Calculated properties

Au₄CaSi₂ (Cmmm, #65)
functional: DFT-r2SCAN
Im ε_inter at ħω = 0.5 eV: 37
Im ε_inter at ħω = 0.75 eV: 20
Im ε_inter at ħω = 1 eV: 19
Im ε_inter at ħω = 1.25 eV: 16
Im ε_inter at ħω = 1.5 eV: 12
Im ε_inter at ħω = 2 eV: 13

W₃InTe₃ (P6₃/m, #176)
functional: r2SCAN+rVV10
Im ε_inter at ħω = 0.5 eV: 0.18
Im ε_inter at ħω = 0.75 eV: 1.6
Im ε_inter at ħω = 1 eV: 2.6
Im ε_inter at ħω = 1.25 eV: 4.9
Im ε_inter at ħω = 1.5 eV: 4.9
Im ε_inter at ħω = 2 eV: 15

Ba3Au2Al4 (C2/m)
functional: DFT-r2SCAN
Im ε_inter at ħω = 0.5 eV: 62
Im ε_inter at ħω = 0.75 eV: 41
Im ε_inter at ħω = 1 eV: 30
Im ε_inter at ħω = 1.25 eV: 21
Im ε_inter at ħω = 1.5 eV: 18
Im ε_inter at ħω = 2 eV: 12

AlNi₈Y₃ (R3m, #160)
functional: DFT-r2SCAN
Im ε_inter at ħω = 0.5 eV: 79
Im ε_inter at ħω = 0.75 eV: 60
Im ε_inter at ħω = 1 eV: 42
Im ε_inter at ħω = 1.25 eV: 38
Im ε_inter at ħω = 1.5 eV: 30
Im ε_inter at ħω = 2 eV: 20

PdNi₂Ti₂ (P4/mbm, #127)
functional: DFT-r2SCAN
Im ε_inter at ħω = 0.5 eV: 78
Im ε_inter at ħω = 0.75 eV: 74
Im ε_inter at ħω = 1 eV: 50
Im ε_inter at ħω = 1.25 eV: 29
Im ε_inter at ħω = 1.5 eV: 21
Im ε_inter at ħω = 2 eV: 21

HfIrPt2 (P4/mmm)
functional: DFT-r2SCAN
Im ε_inter at ħω = 0.5 eV: 14
Im ε_inter at ħω = 0.75 eV: 22
Im ε_inter at ħω = 1 eV: 26
Im ε_inter at ħω = 1.25 eV: 26
Im ε_inter at ħω = 1.5 eV: 22
Im ε_inter at ħω = 2 eV: 22

Sr2Pt4As3 (I-4m2)
functional: DFT-r2SCAN
Im ε_inter at ħω = 0.5 eV: 24
Im ε_inter at ħω = 0.75 eV: 22
Im ε_inter at ħω = 1 eV: 25
Im ε_inter at ħω = 1.25 eV: 19
Im ε_inter at ħω = 1.5 eV: 16
Im ε_inter at ħω = 2 eV: 15

Al₄CuPtY₂ (Amm2, #38)
functional: DFT-r2SCAN
Im ε_inter at ħω = 3 eV: 13
Im ε_inter at ħω = 5 eV: 8.8